First-principles data

Formula	Symmetry	System	Theory	Remark	Result
RbLiCmO₃	Cmcm	-	r2SCAN	-	2p-projected electron count per O site in the occupied bands 4.9; centroid of the occupied O 2p PDOS (EF = 0) -2.90 eV
Sr₂Ir₂GaSi	P4mm	neutral Ar interstitial, 24-atom supercell, elemental reference states	HSE06	doubtful: it includes the strain energy of another functional's geometry	E_f 2.75 eV
In₀.₆₈₇₅Al₀.₃₁₂₅As₀.₇₅P₀.₂₅/In₀.₉₃₇₅Ga₀.₀₆₂₅P heterojunction, pseudomorphic on InP(001)	-	-	HSE06 with spin–orbit coupling	-	conduction band offset Ec(In₀.₉₃₇₅Ga₀.₀₆₂₅P) − Ec(In₀.₆₈₇₅Al₀.₃₁₂₅As₀.₇₅P₀.₂₅) -0.071 eV; valence band offset Ev(In₀.₆₈₇₅Al₀.₃₁₂₅As₀.₇₅P₀.₂₅) − Ev(In₀.₉₃₇₅Ga₀.₀₆₂₅P) 0.201 eV; calculated energy gap of In₀.₆₈₇₅Al₀.₃₁₂₅As₀.₇₅P₀.₂₅ 1.236 eV; calculated energy gap of In₀.₉₃₇₅Ga₀.₀₆₂₅P 1.365 eV
CsLi₂Tl₂ScF₈	P3̄m1	-	r²SCAN, of the electrons alone, at long wavelengths	-	birefringence Δn 0.013; refractive index n 1.620